| formula | symmetry | functional | film's extinction coefficient k at 365 nm | film's refractive index n at 365 nm |
|---|---|---|---|---|
| FeTaSe3 | P21/m | r2SCAN+rVV10, with independent particles | 1.63 | 2.52 |
| α-Cu2V2O7 | - | r2SCAN+U with the gap of HSE06, with independent particles | 0.09 | 2.55 |
| Ti6AuIn | Pm-3 | r2SCAN, with independent particles | 2.47 | 2.09 |
| Li8Ag4BiSb3 | P-43m | r2SCAN+rVV10 with the gap of HSE06, with independent particles | 2.54 | 4.18 |
| zinc-blende BP | F-43m | r2SCAN with the gap of HSE06, with independent particles | 0.00 | 3.20 |